Simulation summary

We ran r2SCAN+rVV10 on CuTa2S4 (#156) and found that its resistivity times mean free path along worst axis is 876 ×10⁻¹⁶ Ω m².

We ran r²SCAN on DyNiSn (#62) and found that its resistivity times mean free path along worst axis is 24.7 ×10⁻¹⁶ Ω m².

We ran r²SCAN on Rh3Bi2Se2 (#12) and found that its resistivity times mean free path along worst axis is 53.1 ×10⁻¹⁶ Ω m².

We ran r²SCAN on MgAg2Au2Ga (#26) and found that its resistivity times mean free path along worst axis is 15.8 ×10⁻¹⁶ Ω m².

When Ba4Au3Br (#65) is calculated with r²SCAN, the resistivity times mean free path along worst axis is 80.1 ×10⁻¹⁶ Ω m².

We ran r²SCAN on Ti6Fe5Ir (Cmmm) and found that its resistivity times mean free path along worst axis is 15.6 ×10⁻¹⁶ Ω m² and its spin polarisation of current is 55 %.

When ZrIr (#63) is calculated with r²SCAN, the resistivity times mean free path along worst axis is 19.8 ×10⁻¹⁶ Ω m².

When BaIrZn2In (P4/mmm) is calculated with r²SCAN, the resistivity times mean free path along worst axis is 35.4 ×10⁻¹⁶ Ω m².

We ran r²SCAN on V13Al3 (#38) and found that its resistivity times mean free path along worst axis is 19.9 ×10⁻¹⁶ Ω m² and its spin polarisation of current is 11 %.

When SrRu2Al2B (#123) is calculated with r²SCAN, the resistivity times mean free path along worst axis is 19.2 ×10⁻¹⁶ Ω m².

When Fe3Ir3Si2 (R3m) is calculated with r²SCAN, the resistivity times mean free path along worst axis is 24.3 ×10⁻¹⁶ Ω m² and the spin polarisation of current is 87 %.

When Hf3BSe3 (#11) is calculated with r²SCAN, the resistivity times mean free path along worst axis is 106 ×10⁻¹⁶ Ω m².

When GdCuAl2 (#65) is calculated with r²SCAN, the resistivity times mean free path along worst axis is 25.6 ×10⁻¹⁶ Ω m².

We ran r²SCAN on Sr2Zn6Sn3 (P-62m) and found that its resistivity times mean free path along worst axis is 74.6 ×10⁻¹⁶ Ω m².

When MoCr3Ga2C2 (#156) is calculated with r²SCAN, the resistivity times mean free path along worst axis is 142 ×10⁻¹⁶ Ω m² and the spin polarisation of current is 0.0 %.

We ran r²SCAN on YRh2Ir3 (#191) and found that its resistivity times mean free path along worst axis is 8.87 ×10⁻¹⁶ Ω m².